Simulation summary

[DFT (PBEsol)] InBNSb [P3m1, trigonal]: unit cell volume (Z = 1) = 68.61 Å³
[r2SCAN meta-GGA] Mn15Ni16Ag [Fm-3m, cubic]: unit cell volume = 1599 Å³, number of atoms in the cell = 128
[MACE-MPA-0 (machine-learned potential)] PdPt3Se8 [R-3, rhombohedral]: unit cell volume (hexagonal axes) = 720.7 Å³, number of formula units Z = 3
[r2SCAN meta-GGA] Au3TaSSe3 [R3m, rhombohedral]: unit cell volume (hexagonal axes) = 660.7 Å³, number of atoms in the cell = 24
[r2SCAN meta-GGA] Sb4(AsO4)3(PO4) [P21/m, monoclinic]: volume of the conventional unit cell = 716.6 Å³, number of formula units Z = 2, volume per atom = 14.93 Å³
[revPBE] cubic perovskite calcium tin oxide [Pm-3m, cubic]: volume of the conventional unit cell = 68.00 Å³, number of formula units Z = 1
[r2SCAN meta-GGA] KTlO2 [P-3m1, trigonal]: cell volume V (Z = 1) = 64.07 Å³
[r2SCAN meta-GGA] LiTcF6 [Fm-3m, cubic]: unit-cell volume (32 atoms) = 466.2 Å³
[PET-OMat-S+D3(BJ) (machine-learned potential)] 3R-molybdenum(IV) selenide: unit cell volume (hexagonal axes, Z = 3) = 177.3 Å³
[MACE-MPA-0 (machine-learned potential)] Ba2TaIrO6 [P4/mmm]: volume of the unit cell = 140.6 Å³, number of atoms in the cell = 10
[DFT (PBEsol)] In3Al2P5 [R-3m, rhombohedral]: unit cell volume (hexagonal axes) = 557.1 Å³, number of formula units Z = 3
[BLYP] 1T-zirconium(IV) sulfide [P-3m1, trigonal] (remark: it relaxed far from the starting structure): cell volume V = 133.7 Å³, number of atoms in the cell = 3